At the r2SCAN+rVV10 level, Y2Ge2O7(001) [P43212] grown on Sr4P2O(001) [I4/mmm] shows a d_min (film–substrate) of 2.40 Å.
According to r2SCAN+rVV10, Pt2Si(101) [I4/mmm] grown on AlP(110) [F-43m] has a d_min (film–substrate) of 2.32 Å and an interfacial dipole shift of 0.0842 eV.
At the r2SCAN+rVV10 level, Pnma IrSi(010) on Cmc21 BaZnF4(010) shows a d_min (film–substrate) of 1.76 Å and an interfacial dipole shift of 1.93 eV.
At the r2SCAN+rVV10 level, SmRh(110) [Pm-3m] grown on PbS(110) [Fm-3m] shows a d_min (film–substrate) of 2.45 Å.
According to r2SCAN+rVV10, NiSi2(110) [Fm-3m] grown on Al2O3(100) [C2/m] has a d_min (film–substrate) of 3.10 Å and an interfacial dipole shift of 0.16 eV.
At the r2SCAN+rVV10 level, CoSi2(110) [Fm-3m] grown on K2PtS2(011) [Immm] shows a d_min (film–substrate) of 2.46 Å and an interfacial dipole shift of 3.00 eV.
At the r2SCAN+rVV10 level, NiAl(110) [Pm-3m] grown on LaInO3(100) [Pnma] shows a d_min (film–substrate) of 1.91 Å and an interfacial dipole shift of 1.14 eV.
According to r2SCAN+rVV10, La2O3(0001) [P-3m1] grown on Si(111) [Fd-3m], fit 2 has a d_min (film–substrate) of 1.70 Å.